Formula; System; Functional; Remark; Vertical level above valence band (charge -1 to -2) [eV]; Vertical level below conduction band (charge -1 to -2) [eV]
Si36.36N18.18O45.45 glass (at.%); Fe incorporated on the Si site, site-averaged; DFT-HSE06; "this method missed its lab check in oxides; a learned potential made the glass; HSE06 spreads holes too much in silica; often inside a band"; 5.40; 0.05